DFT results

Ca6Sn2NCl (Fm-3m); r²SCAN+rVV10; CBM effective mass: 0.13 m_e
Cu3Ag (I4/mmm), on the lattice of Cu3In; r²SCAN+SOC (remark: doubtful); Fermi velocity averaged over the Fermi surface: 11.15 10⁵ m/s
bulk Janus 3R-MoSSe, +1.5% biaxial strain in the (0001) plane; PBEsol on HSE06 bands+SOC (remark: doubtful); isotropic average of the electron mobility at T = 300 K: 122.2 cm²/(V s); directionally averaged electron mobility in the plane of the applied strain at T = 300 K: 183.1 cm²/(V s)
Au<sub>3</sub>O<sub>6</sub>ScY<sub>2</sub> (C2/m, monoclinic); HSE; computed electronic band gap: 3.38 eV
Tb3CuSiSe7 (P63), N on Se's site, site 6c at 0.1 0.58 0.74; DD-RSH-CAM (remark: further charges may be stable; 4f levels left out); (+/0) defect level above the top of the valence band: 0.20 eV; (+/0) defect level below the bottom of the conduction band: 2.36 eV; (0/-) defect level above the top of the valence band: 0.55 eV; (0/-) defect level below the bottom of the conduction band: 2.01 eV
Li<sub>2</sub>O<sub>2</sub>Pd (Immm, orthorhombic); r²SCAN; average net Bader charge per Li atom: 0.89 e; average net Bader charge per Pd atom: 0.72 e; average net Bader charge per O atom: -1.25 e
Cl<sub>6</sub>GaLiNp (P4<sub>2</sub>nm, tetragonal); r²SCAN+U; average Bader volume of Li: 4.1 Å³; average Bader volume of Ga: 22.5 Å³; average Bader volume of Np: 18.6 Å³; average Bader volume of Cl: 34.1 Å³
CsMnSe<sub>2</sub> (C2/c, monoclinic); r²SCAN+rVV10; m<sub>h</sub>* (2° from c): 0.87 m_e; m<sub>h</sub>* along b: 4.1 m_e; valence-band hole effective mass at an angle of 2° to the reciprocal axis a*: 4.4 m_e
Ge<sub>2</sub>RhSe<sub>2</sub>Te<sub>2</sub> (C2/m, monoclinic); r²SCAN+rVV10; σ<sub>abs</sub>/V for a small spherical nanoparticle in water at λ = 400–700 nm: 12 μm²/μm³; σ<sub>abs</sub>/V for a small spherical nanoparticle in water at λ = 700–1350 nm: 6.1 μm²/μm³
CuInSSe (I2<sub>1</sub>2<sub>1</sub>2<sub>1</sub>, orthorhombic), -1.5% uniaxial strain along [001]; CHGNet 0.3.0 (machine-learned potential); energy relative to the unstrained structure: 0.211 meV/atom; uniaxial stress (tension positive): -0.198 GPa
Br<sub>5</sub>ClK<sub>2</sub>V<sub>2</sub> (Amm2, orthorhombic); HSE (remark: not the ground state; without LO-TO splitting); highest optical phonon frequency at Γ: 294 cm⁻¹
gallium antimonide (100) with a silver aluminum selenide (101) overlayer, lattice match 2; r²SCAN+rVV10 with HSE06 band edges; band offset VBM(AgAlSe<sub>2</sub>) − VBM(GaSb): -1.31 eV; band offset CBM(AgAlSe<sub>2</sub>) − CBM(GaSb): 0.384 eV
BaGe<sub>2</sub>Sb<sub>2</sub> (P4<sub>2</sub>mc, tetragonal); r²SCAN; total magnetic moment per atom: 0.00 μ_B/atom
TlCaTiCl6 (C2/c); r²SCAN+U+rVV10; Ti-site V<sub>zz</sub>: 8.68 ×10²¹ V/m²; asymmetry parameter of the electric field gradient at Ti: 0.05; unsigned quadrupole coupling constant (QCC) of Ti: 51.9 MHz; position of the highest-frequency peak in the titanium NQR spectrum: 11.1 MHz
P4/nmm BaHfN2(001) on F-43m GaAs(100); r²SCAN+rVV10 with HSE06 band edges; band offset VBM(BaHfN<sub>2</sub>) − VBM(GaAs): -0.720 eV; band offset CBM(BaHfN<sub>2</sub>) − CBM(GaAs): 0.116 eV
Sc2O2Se (P63/mmc), electrons; r²SCAN+SOC; Seebeck coefficient α for a doping density of 1e+18/cm³ at 600 K: -616 uV/K; Seebeck coefficient α for a doping density of 1e+19/cm³ at 600 K: -418 uV/K; Seebeck coefficient α for a doping density of 1e+20/cm³ at 600 K: -226 uV/K; Seebeck coefficient α for a doping density of 1e+21/cm³ at 600 K: -76 uV/K